Computed values

Crystal & Symmetry & Theory & Result \\
\hline
RbZnSb & No. 194 & DFT-PBE & unit cell volume 208.7 Å³; number of atoms in the cell 6 \\
Ta2Re2SeTe7 & No. 156 & r2SCAN+rVV10 & unit cell volume 310.5 Å³; number of atoms in the cell 12 \\
KHg2I & Cmcm & r2SCAN+rVV10 & cell volume V 558.7 Å³; number of formula units Z 4 \\
Na2Pd4GeSb & Pmn21 & DFT-r2SCAN & volume of the conventional unit cell 303.0 Å³; number of formula units Z 2 \\